{"compound": "ordered MgMnSe₀.₅Te₁.₅", "space_group": "P4̄m2", "system": "at the lattice parameters of Mg₂Zn₂SeTe₃", "method": "r²SCANh", "net magnetization [μB/atom]": 1.2}
{"compound": "a-Zr₀.₆Al₀.₄O₁.₁N₀.₄₇/4H-SiC gate stack", "method": "r²SCAN with hybrid band edges", "remark": "a learned potential made the glass", "valence band offset (VBO, barrier for holes) [eV]": 1.158}
{"compound": "Rb₂ZnGeSe₄", "space_group": "I4̄2m", "method": "r²SCAN+rVV10", "remark": "without LO-TO splitting", "ω_max(Γ) [cm^-1]": 284}
{"compound": "Ba₂GeSe₂S₂", "space_group": "P2₁/m", "method": "r²SCAN+rVV10", "band-gap shift per unit pressure [meV/GPa]": -10.6, "computed band-gap deformation potential dE_g/d ln V [eV]": 0.36, "computed derivative of the smallest direct gap with respect to ln V [eV]": 0.36, "bulk modulus [GPa]": 33.7}
{"compound": "LaZn₂Al₆", "space_group": "P4/mmm", "method": "DFT (r2SCAN)", "perceptual lightness L*": 90, "redness (a*)": -1, "b* coordinate in CIELAB colour space": 0.00, "CIELAB chroma C*": 1}
{"compound": "ErRu₃O₉", "space_group": "P3̄m1", "method": "DFT (r2SCAN)", "remark": "4f moments left out", "maximum magnetic moment on an individual atom [μ_B]": 1.33, "magnetization [T]": 0.00, "E(lowest non-FM order) − E(FM) [meV per magnetic atom]": -164}
{"compound": "RbNaNpCl6", "space_group": "P-31c", "method": "r²SCAN+U", "absolute local spin moment on Np including SOC [μ_B]": 2.73, "total spin magnetization with SOC [μB per formula unit]": 2.87}
{"compound": "AgBi₃O₂(PO₄)₂", "space_group": "P1", "system": "mobile holes (h⁺)", "method": "HSE06+SOC", "maximum S²σ/τ at room temperature [×10¹⁰ W/(m K² s)]": 12, "maximum S²σ/τ at 600 K [×10¹⁰ W/(m K² s)]": 19, "maximum S²σ/τ at 900 K [×10¹⁰ W/(m K² s)]": 20}
{"compound": "zinc blende ZnS", "method": "hybrid DFT (HSE06)", "lattice thermal conductivity along the most conductive direction at room temperature from the Boltzmann transport equation with HSE06 [W m⁻¹ K⁻¹]": 35.46, "relative increase in HSE06 κph at room temperature with all elements monoisotopic [%]": 11.55}
{"compound": "calcium hafnate", "space_group": "R3̄", "method": "optB86b-vdW", "volume per atom [Å^3/atom]": 13}
{"compound": "In₅NAs₂Sb₂", "space_group": "R3m", "method": "MS1", "enthalpy of formation [eV atom⁻¹]": 0.1}
{"compound": "LiLuP2S6", "space_group": "C2/c", "method": "r²SCAN+rVV10", "convex hull distance ΔE_hull [meV per atom]": 0.0, "E_coh per atom [eV atom⁻¹]": 4.21, "calculated density [g cm⁻³]": 3.23}
{"compound": "Fr₂HgF₄", "space_group": "I4/mmm", "method": "DFT (r2SCAN)", "bulk/shear modulus ratio": 3.04, "compressional wave velocity [km/s]": 2.50, "transverse wave speed cT [km/s]": 1.20, "mean acoustic wave velocity [km/s]": 1.35, "θ_Debye [K]": 140, "amorphous limit of the lattice thermal conductivity [W m⁻¹ K⁻¹]": 0.33}
{"compound": "Rb₂DyHoTe₄", "space_group": "P2/m", "method": "r²SCAN+rVV10", "E(VB) − E(VB−1) [eV]": 0.00}
{"compound": "silver tungstate", "space_group": "Pnnm", "system": "V_O, site multiplicity 8, Wyckoff letter h, frac. coords 0.19 0.42 0.26", "method": "hybrid DFT (HSE06)", "transition level (2+/0) above Ev [eV]": 1.82, "transition level (2+/0) below Ec [eV]": 1.08, "acceptor level (0/-) above Ev [eV]": 2.43, "acceptor level (0/-) below Ec [eV]": 0.47}
{"compound": "RbTl3Cr2Cl9", "space_group": "P-3m1", "method": "r²SCAN+U+rVV10", "absolute local spin moment on Cr including SOC [μ_B]": 3.08, "total spin magnetization with SOC [μB per formula unit]": 7.00}